DFT results

Task: estimate the HSE06+SOC result for electrons in CrGa4 [Im-3m].
Answer: thermopower S with 1e+18 carriers/cm³ at 900 K 23 uV/K, thermopower S with 1e+19 carriers/cm³ at 900 K 21 uV/K, thermopower S with 1e+20 carriers/cm³ at 900 K 1 uV/K and thermopower S with 1e+21 carriers/cm³ at 900 K -49 uV/K

Q: What does r2SCAN give for ordered Ga1.75Al0.25O3 [#2]?
A: The electron band mass is 0.29 m0.

Q: What does r2SCAN give for Ag5AtF4 [#12]?
A: The intensity reflection coefficient at 450 nm is 24 %, the intensity reflection coefficient at 550 nm is 21 %, the intensity reflection coefficient at 633 nm is 21 % and the intensity reflection coefficient at 650 nm is 21 %.

Q: What does r2SCAN give for RhPdPt [Pmmn]?
A: The optical absorption per unit volume of a small spherical particle in water between 400 and 700 nm is 9.1 μm²/μm³ and the optical absorption per unit volume of a small spherical particle in water between 700 and 1350 nm is 1.6 μm²/μm³.

Q: What does rVV10 give for ordered GaTe0.5Se0.5 [#187] (+2.4% uniaxial strain along [11-20])?
A: The E_strain is 3.134 meV atom⁻¹ and the uniaxial stress (+ tensile, − compressive) is 1.427 GPa.

Q: What does r2SCAN+SOC give for Sr6Se5 [#12] (remark: The undoped crystal's own electrons and holes change the coefficient by 10 μV/K or more up to 10¹⁸ per cm³ at 300 K, up to 10²⁰ at 600 K and up to 10²⁰ at 900 K, and the second set's often at heavier doping and lower temperature too. Those values, of which some even have their sign reversed, hang on the gap, and on giving electrons and holes the same relaxation time. r2SCAN usually makes a gap too narrow. HSE06 gives these bands a gap of 0.71 eV)?
A: The ni at 300 K is 3.5e+16 cm^-3, the ni at 600 K is 5.9e+18 cm^-3 and the ni at 900 K is 3.8e+19 cm^-3.

Task: estimate the r2SCAN result for Ti2S [#62].
Answer: worst-axis resistivity scaling figure of merit ρ0 × λ 20.6 ×10⁻¹⁶ Ω m²

Q: What does r2SCAN+SOC give for NaYMnBr6 [P-31c]?
A: The magnetocrystalline anisotropy constant is -0.018 MJ/m³ and the E_MCA is -0.030 meV per magnetic atom.

Task: estimate the r2SCAN result for K6CdO4 [#186].
Answer: rms thermal displacement of K atoms parallel to c at 298 K 0.137 angstrom, rms vibrational amplitude of potassium in a direction perpendicular to c at 298 K 0.135 angstrom, rms thermal displacement of Cd atoms parallel to c at 298 K 0.102 angstrom, rms vibrational amplitude of cadmium in a direction perpendicular to c at 298 K 0.101 angstrom, rms thermal displacement of O atoms parallel to c at 298 K 0.121 angstrom and rms vibrational amplitude of oxygen in a direction perpendicular to c at 298 K 0.127 angstrom

Q: What does r2SCAN give for BaGe [#63]?
A: The absolute value of eQV_zz/h at the germanium nucleus is 57.2 MHz and the position of the highest-frequency peak in the germanium NQR spectrum is 9.06 MHz.

Q: What does r2SCAN+rVV10 give for C0.86H0.14 glass (density 2.165 g/cm³) (remark: a learned potential made the glass)?
A: The glass-limit thermal conductivity at 300 K from Cahill's formula is 1.8 W/(m K), the Cahill-Pohl lower limit to the thermal conductivity at high T is 3.4 W/(m K), the longitudinal wave velocity is 11.4 km s⁻¹ and the shear-wave velocity VS is 6.56 km s⁻¹.

Q: What does r2SCAN+SOC give for BaZrS3 [#65] (remark: doubtful)?
A: The electron band mass is 0.33 m0.